Computed values

Task: estimate the PET-MAD-S 1.6 (machine-learned potential) result for SbGa3Se4S2 [Cm].
Answer: max. Γ phonon freq. (computed cell) 338.1 cm-1

Task: estimate the r²SCAN+rVV10 result for glassy Te29As28Se22Ge21 (remark: a learned potential made the glass).
Answer: high-frequency relative permittivity (ε∞) 11.7 and static dielectric constant (electronic + ionic) 17.4

Task: estimate the r2SCAN result for the (0001) surface of Zr2N2Se [P63/mmc] (ending in half a plane of Se over Zr, from the bulk band edges).
Answer: surface IP 6.25 eV

Q: What does HSE06 give for YFe2GeSi [I4mm] (under biaxial strain of -0.75% in the (001) plane) (remark: doubtful)?
A: The strain energy Es is 1.080 meV/atom and the half-trace of the in-plane stress tensor (compression negative) is -1.865 GPa.

Task: estimate the r2SCAN result for ScNiSi2 [Cmcm].
Answer: intraband plasma frequency 4.45 eV, r.m.s. Fermi speed 5.56 ×10⁵ m/s, product of electrical resistivity ρ and carrier mean free path λ 14.9 ×10⁻¹⁶ Ω m², minimum plasma frequency 3.49 eV, largest principal plasma frequency 4.90 eV and ρλ product along the best axis 12.5 ×10⁻¹⁶ Ω m²

Task: estimate the r2SCAN result for Co2ZnSi [Fm-3m].
Answer: relative change in magnetic moment per unit volumetric strain, (dM/M)/(dV/V) 2.76 and bulk modulus B 211 GPa

Q: What does PBEsol give for ordered MgS0.5Te0.5 [P3m1]?
A: The frequency of the lowest Γ-point optical mode (negative values denote imaginary frequencies) is 27.81 cm-1.

Q: What does r2SCAN give for rock-salt indium(III) nitride [Fm-3m]?
A: The magnetic moment per atom is 0.00 Bohr magnetons per atom.

Q: What does r2SCAN give for MgCd2Te3 [Cm] (same cell size and shape as MgZn2Te3)?
A: The bulk modulus B0 is 70 GPa.

Task: estimate the r2SCAN result for Ag3(AsF6)Br2 [C2/m].
Answer: valence-band hole effective mass at an angle of 7° to the reciprocal axis c* 0.89 m_0, hole effective mass along the b axis 0.98 m_0 and mh at 7° to [100] 2.7 m_0

Task: estimate the r²SCAN + SOC result for CB electrons in Cu2GeTe3 (copper germanium telluride) [Imm2] (remark: The undoped crystal's own electrons and holes change the coefficient by 10 μV/K or more up to 10²⁰ per cm³ at 300 K, up to 10²¹ at 600 K and up to 10²¹ at 900 K, and the second set's often at heavier doping and lower temperature too. Those values, of which some even have their sign reversed, hang on the overlap, and on giving electrons and holes the same relaxation time. r2SCAN can close a real gap).
Answer: absolute Seebeck coefficient S(T = 300 K) at doping level N = 1e+18 cm⁻³ -1 μV K⁻¹, absolute Seebeck coefficient S(T = 300 K) at doping level N = 1e+19 cm⁻³ -2 μV K⁻¹, absolute Seebeck coefficient S(T = 300 K) at doping level N = 1e+20 cm⁻³ -5 μV K⁻¹ and absolute Seebeck coefficient S(T = 300 K) at doping level N = 1e+21 cm⁻³ -16 μV K⁻¹

Task: estimate the HSE06 result for MgCdTeSe [R3m].
Answer: theoretical Eg (direct) 1.83 eV, theoretical band-gap energy (incl. SOC) 1.53 eV and theoretical minimum direct band gap with spin-orbit coupling 1.53 eV

Task: estimate the PET-OMAD-S (machine-learned potential) result for YPt2Sn [P6_3/mmc] (-1.5% [1-100] uniaxial strain).
Answer: V/N 19.6 Å^3/atom

Task: estimate the r²SCAN+rVV10 result for C30H36Cl4Mn2N6 [P-1].
Answer: occupation n_2p per C atom 2.7, VBM-referenced center of mass of the occupied C 2p partial DOS -5.97 eV, occupation n_3p per Cl atom 5.7 and VBM-referenced center of mass of the occupied Cl 3p partial DOS -2.62 eV

Task: estimate the CHGNet 0.3.0 (machine-learned potential) result for WPt3 [Pm-3m].
Answer: frequency of the lowest Γ-point optical mode (negative values denote imaginary frequencies) 52.40 cm-1

Q: What does HSE06 give for C8H8FNO [Cc]?
A: The theoretical Eg (direct) is 4.54 eV and the theoretical band-gap energy (incl. SOC) is 4.02 eV.

Q: What does r²SCAN+rVV10 give for Na2PuZr2Se6 [C2/m]?
A: The theoretical band-gap energy (incl. SOC) is 0.00 eV.

Q: What does r2SCAN give for TiNi12 [I4/mmm]?
A: The C11 is 348 GPa, the C12 is 131 GPa, the C13 is 142 GPa, the C33 is 317 GPa, the C44 is 69.3 GPa and the C66 is 55.5 GPa.

Q: What does HSE06 give for C17H16ClNO2 [P-1]?
A: The theoretical energy gap is 3.63 eV.

Q: What does r²SCAN+rVV10 give for AgMg(110) on VC(001) (rock salt structure)?
A: The interfacial work of separation is 1.72 J/m², the work of adhesion Wad (at most 2γ_metal) is 1.72 J/m², the equilibrium wetting angle θeq is 54.9 deg and the metal–substrate distance is 2.27 angstrom.

Q: What does r2SCAN give for Ti5RuIr4 [P4/mmm]?
A: The real part of the dielectric constant at a wavelength of 633 nm is 13 and the ε2 at 633 nm is 17.

Task: estimate the PBEsol result for Ta6Te [C2/c].
Answer: Debye temperature ΘD from the average sound velocity 228.8 K

Q: What does r²SCAN + SOC give for Rb2TeSe2 [Cmc21] (remark: The undoped crystal's own electrons and holes change the coefficient by 10 μV/K or more up to 10¹⁹ per cm³ at 900 K, and the second set's often at heavier doping and lower temperature too. Those values hang on the gap, and on giving electrons and holes the same relaxation time. r2SCAN usually makes a gap too narrow. HSE06 gives these bands a gap of 1.41 eV)?
A: The intrinsic Seebeck coefficient at 600 K with DOS scattering is -762 μV K⁻¹ and the intrinsic Seebeck coefficient at 900 K with DOS scattering is -557 μV K⁻¹.

Task: estimate the HSE06 result for Ba2YHfO6 [Fm-3m].
Answer: maximum absolute local magnetic moment on O (atomic-sphere integration) 0.18 μB